Calculated properties

Compound & Symmetry & Functional & Result \\
\hline
Sc2Cu17 & R-3m & r2SCAN, quasi-harmonic to first order, at constant pressure, with the electrons' part, if any & heat capacity at constant pressure at 300 K by r2SCAN 466 J/(mol K) \\
La2FePt3Si4 & P-4m2 & DFT (r2SCAN) & energy above hull 7 meV/atom; cohesive energy 5.86 eV/atom; states at Fermi level 0.40 per eV per atom; unenhanced Sommerfeld coefficient 9.5 mJ/(mol K²); density 9.48 g/cm³; formation energy with spin-orbit coupling -1.032 eV/atom \\